TiSn9O20 [C2/m, #12] | r2SCAN | electron Frohlich coupling: 1.18 | electron polaron binding: 87 meV | electron polaron mass: 0.33 m_e | hole Frohlich coupling: 2.84 | hole polaron binding: 215 meV | hole polaron mass: 2.8 m_e
AgGaGeSe4 [I-4, #82] | r2SCAN+rVV10 and r2SCAN | electron Frohlich coupling: 0.422 | electron polaron binding: 10 meV | electron polaron mass: 0.23 m_e | hole Frohlich coupling: 1.15 | hole polaron binding: 28 meV | hole polaron mass: 1.8 m_e
NaAgF4 [I4/mcm, #140] | r2SCAN | electron Frohlich coupling: 6.63 | mean longitudinal polar phonon: 38 meV
K2NaAlF6 [Fm-3m] | r2SCAN | electron Frohlich coupling: 4.68 | electron polaron binding: 219 meV | electron polaron mass: 1.8 m_e | hole Frohlich coupling: 14.7 | mean longitudinal polar phonon: 44 meV
Fe2SeS3 [Pm, #6] | r2SCAN | electron Frohlich coupling: 0.300 | electron polaron binding: 15 meV | electron polaron mass: 2.0 m_e | hole Frohlich coupling: 0.196 | hole polaron binding: 9.5 meV | hole polaron mass: 0.86 m_e
Ca4Bi2Te [I-42d, #122] | r2SCAN+rVV10 and r2SCAN | electron Frohlich coupling: 1.22 | electron polaron binding: 27 meV | electron polaron mass: 1.2 m_e | hole Frohlich coupling: 0.690 | hole polaron binding: 15 meV | hole polaron mass: 0.40 m_e
AuIrS2 [P63/mmc, #194] | r2SCAN | electron Frohlich coupling: 0.048 | electron polaron binding: 0.62 meV | electron polaron mass: 0.41 m_e | hole Frohlich coupling: 0.065 | hole polaron binding: 0.82 meV | hole polaron mass: 0.64 m_e
SrHf(BO3)2 [R-3, #148] | r2SCAN | electron Frohlich coupling: 4.42 | electron polaron binding: 291 meV | electron polaron mass: 4.5 m_e | hole Frohlich coupling: 5.09 | hole polaron binding: 339 meV | mean longitudinal polar phonon: 63 meV
rubidium triborate [P212121, #19] | r2SCAN | electron Frohlich coupling: 3.60 | electron polaron binding: 185 meV | electron polaron mass: 1.3 m_e | mean longitudinal polar phonon: 48 meV
NaPb2IO6 [P21/c, #14] | r2SCAN | electron Frohlich coupling: 5.47 | electron polaron binding: 234 meV | hole Frohlich coupling: 5.48 | hole polaron binding: 235 meV | mean longitudinal polar phonon: 40 meV
CaAgInF6 [P42nm, #102] | r2SCAN | electron Frohlich coupling: 3.96 | electron polaron binding: 172 meV | electron polaron mass: 1.4 m_e | mean longitudinal polar phonon: 41 meV
calcium hafnate [R-3, #148] | r2SCAN | electron Frohlich coupling: 1.95 | electron polaron binding: 151 meV | electron polaron mass: 0.80 m_e | mean longitudinal polar phonon: 76 meV
NaBa3TaO6 [R-3c, #167] | r2SCAN | electron Frohlich coupling: 3.22 | electron polaron binding: 202 meV | electron polaron mass: 2.1 m_e | hole Frohlich coupling: 6.92 | mean longitudinal polar phonon: 60 meV
ilmenite-type magnesium metagermanate [R-3, #148] | r2SCAN | electron Frohlich coupling: 1.51 | electron polaron binding: 133 meV | electron polaron mass: 0.48 m_e | mean longitudinal polar phonon: 86 meV